Calculated properties

We ran r²SCAN on LaMg₂Au₄In in R3̄m and found that its colour CIELAB (L*) is 84, its colour CIELAB (a*) is -2, its colour CIELAB (b*) is -1 and its colour CIELAB (C*) is 2.

When Ba3LaMn2O8 in Amm2 is calculated with HSE, the calculated gap of one spin is 4.13 eV.

When GdAg₂Si₂ in I4/mmm is calculated with r²SCAN, the net magnetic moment is 0.0 μB per atom.

When BaSrBiInO₆ in P4₂/nnm is calculated with r²SCAN, the electron mass (in the ab plane) is 0.34 m_e and the electron mass (along c) is 0.36 m_e.

When LuCoSn in Pnma is calculated with r2SCAN+SOC, the orbital moments (spins along a, Lu) is -0.003 μB, the orbital moments (spins along a, Co) is 0.086 μB and the orbital moments (spins along c, Co) is 0.085 μB.

When Li₂MgGa in Fm3̄m is calculated with PET-OMAD-S (machine-learned potential) (remark: without LO-TO splitting), the highest zone-center phonon frequency is 352 cm⁻¹.

When the tetragonal NiF₂ (100)/tetragonal InGaSb₂ (100) [zincblende (110)] heterojunction is calculated with r2SCAN+rVV10 with HSE06 band edges, the valence offset (film less substrate) is -3.77 eV and the conduction offset (film less substrate) is 2.10 eV.

We ran HSE on substitutional Pb on the Bi site in Sr₂Bi₂O₂Se₃ in C2/m and found that its transition level above valence band (0/-1) is 0.00 eV and its transition level below conduction band (0/-1) is 1.69 eV.